Simulation summary

Q: What does r2SCAN+rVV10 give for SiSe$_2$ (I-42d, No. 122) (300 K)?
A: The phonon frequency at which cumulative κ$_{lat}$ reaches 50% of the total is 51 cm-1 and the phonon frequency at which cumulative κ$_{lat}$ reaches 90% of the total is 129 cm-1.

Task: estimate the r2SCAN+rVV10 result for InSbS (Cm, No. 8) (600 K).
Answer: phonon frequency at which cumulative κ$_{lat}$ reaches 50% of the total 32 cm-1 and phonon frequency at which cumulative κ$_{lat}$ reaches 90% of the total 74 cm-1

Task: estimate the r2SCAN result for CaSnWO6 (P-31c) (at 300 K).
Answer: phonon frequency at which cumulative κ$_{lat}$ reaches 50% of the total 55 cm-1 and phonon frequency at which cumulative κ$_{lat}$ reaches 90% of the total 175 cm-1

Task: estimate the r2SCAN+U result for trirutile-type NiSb$_2$O$_6$ (300 K).
Answer: phonon frequency at which cumulative κ$_{lat}$ reaches 50% of the total 94 cm-1 and phonon frequency at which cumulative κ$_{lat}$ reaches 90% of the total 199 cm-1

Q: What does r2SCAN give for Cs$_2$Al$_2$O(AsO$_4$)$_2$ (P-1, No. 2) (300 K)?
A: The phonon frequency at which cumulative κ$_{lat}$ reaches 90% of the total is 377 cm-1.

Task: estimate the r2SCAN+rVV10 result for CuInSiSe$_4$ (I-4, No. 82) (300 K).
Answer: phonon frequency at which cumulative κ$_{lat}$ reaches 50% of the total 31 cm-1 and phonon frequency at which cumulative κ$_{lat}$ reaches 90% of the total 54 cm-1

Q: What does r2SCAN give for SrMgSn(PO$_4$)$_2$ (P-1, No. 2) (300 K)?
A: The phonon frequency at which cumulative κ$_{lat}$ reaches 50% of the total is 39 cm-1 and the phonon frequency at which cumulative κ$_{lat}$ reaches 90% of the total is 164 cm-1.

Task: estimate the r2SCAN result for monoclinic FeGe (300 K).
Answer: phonon frequency at which cumulative κ$_{lat}$ reaches 50% of the total 75 cm-1 and phonon frequency at which cumulative κ$_{lat}$ reaches 90% of the total 206 cm-1

Q: What does r2SCAN+U give for Y$_2$CoGeO$_6$ (P2$_1$/c, No. 14) (300 K)?
A: The phonon frequency at which cumulative κ$_{lat}$ reaches 50% of the total is 74 cm-1 and the phonon frequency at which cumulative κ$_{lat}$ reaches 90% of the total is 210 cm-1.

Q: What does r2SCAN give for SrScIrO6 (P312) (at 600 K)?
A: The phonon frequency at which cumulative κ$_{lat}$ reaches 50% of the total is 53 cm-1 and the phonon frequency at which cumulative κ$_{lat}$ reaches 90% of the total is 239 cm-1.

Q: What does r2SCAN+rVV10 give for ZrP$_2$Se$_6$ (R3, No. 146) (600 K)?
A: The phonon frequency at which cumulative κ$_{lat}$ reaches 50% of the total is 31 cm-1 and the phonon frequency at which cumulative κ$_{lat}$ reaches 90% of the total is 82 cm-1.

Q: What does r2SCAN give for CaAsP2 (P-1) (at 300 K)?
A: The phonon frequency at which cumulative κ$_{lat}$ reaches 50% of the total is 57 cm-1 and the phonon frequency at which cumulative κ$_{lat}$ reaches 90% of the total is 136 cm-1.